Calculated properties

* magnesium tantalate [P4₂/mnm, #136], neutral tantalum-site vacancy (V_Ta), Ta-rich: DFT (r2SCAN) formation enthalpy 16.05 eV
* ordered ZnSn₀.₅Ge₀.₅As₂ [I4̄, #82], neutral arsenic-site vacancy (V_As), As-rich: DFT (r2SCAN) formation enthalpy 2.08 eV
* Ti3ZnO [Cmcm], neutral Ti vacancy, site 8f at 0 0.37 0.04, Ti-rich: DFT (r2SCAN) formation enthalpy 2.27 eV
* YSc₃In₂N₆ [Amm2, #38], neutral nitrogen-site vacancy (V_N) (next to 2 In, 3 Sc and 1 Y), 24-atom cell, from the pure elements: DFT (r2SCAN) formation enthalpy 2.79 eV
* LaRh₆Si₃Sb [P6̄m2, #187], neutral rhodium-site vacancy (V_Rh) (4-fold site), 33-atom cell, from the pure elements: TPSS (remark: doubtful: it includes the strain energy of another functional's geometry) formation enthalpy 1.32 eV
* ordered W₀.₇₅Mo₀.₂₅C [P6̄m2, #187], neutral carbon-site vacancy (V_C) (next to 3 Mo and 3 W), 32-atom cell, from the pure elements: DFT-PBEsol formation enthalpy 2.72 eV
* Ti₂MoAu [P4/mmm, #123], neutral antisite titanium on the molybdenum sublattice (Ti_Mo), 32-atom cell, from the pure elements: PET-OMat-S (machine-learned potential) formation enthalpy 0.42 eV
* A15 Nb₃Sb, neutral antimony-site vacancy (V_Sb), 32-atom cell, Nb-rich: DFT (r2SCAN) formation enthalpy 4.17 eV
* K2MgCoH6 [P-3], neutral K vacancy, 30-atom cell, from the pure elements: DFT (r2SCAN) formation enthalpy 0.47 eV
* Sc₇As₂Te₂ [Imm2, #44], neutral tellurium-site vacancy (V_Te) (8-fold site), 33-atom cell, from the pure elements: DFT-PBEsol formation enthalpy 3.78 eV
* monoclinic 6H-perovskite Ba₃CaIr₂O₉, neutral oxygen-site vacancy (V_O), site 8f at 0.23 0.26 0.25, O-rich: DFT (r2SCAN) formation enthalpy 2.97 eV
* Mo₃Ru [Pm3̄n, #223], neutral antisite molybdenum on the ruthenium sublattice (Mo_Ru), 32-atom cell, Ru-rich: TM (remark: doubtful: it includes the strain energy of another functional's geometry) formation enthalpy 0.00 eV
* ZrRh₃Zn₂ [P3̄m1, #164], neutral zinc-site vacancy (V_Zn) (site 1 of 3), 36-atom cell, from the pure elements: DFT-PBEsol formation enthalpy 2.73 eV
* Zr2CuAs4 [P-4m2], neutral As vacancy (site 2 of 3), 28-atom cell, from the pure elements: DFT-PBEsol (remark: doubtful) formation enthalpy 0.51 eV
* Ba₃ZnSb₂O₉ [P6₃/mmc, #194], neutral antimony-site vacancy (V_Sb), Sb-rich: DFT (r2SCAN) formation enthalpy 8.29 eV
* HfTa₃C₄ [Pm3̄m, #221], neutral hafnium-site vacancy (V_Hf), Hf-rich: DFT (r2SCAN) formation enthalpy 5.15 eV